AtH₂La (Pmmn, no. 59) by r2SCAN -> c-axis electron effective mass 0.31 m_0, a-axis electron effective mass 0.71 m_0, electron effective mass me* along the b direction 2.3 m_0
CuNbF6 (R-3) by r2SCAN -> effective mass of electrons in the (001) plane 6.5 m_0, c-axis electron effective mass 15 m_0
Ca₅Se₄Te (I4/m, no. 87) by r2SCAN+rVV10 -> effective mass of electrons in the (001) plane 0.42 m_0, c-axis electron effective mass 0.36 m_0
Na2MgCdF6 (P21/c) by r2SCAN -> effective electron mass at 14° to the c direction 0.59 m_0, electron mass transverse to that direction 0.58 m_0